According to r²SCAN, Nb₂ZrGeC₂ (P6₃/mmc) has a mass density of 7.44 g/cm^3, a formation energy ΔEcp relative to the most competing phases of 24 meV per atom, a cohesive energy of 7.01 eV atom⁻¹ and an electronic density of states at the Fermi level N(EF) of 0.33 per eV per atom. According to GGA-PBEsol, In₃AlSb₄ (P-43m) has a cell volume per atom of 33.2 Å³/atom.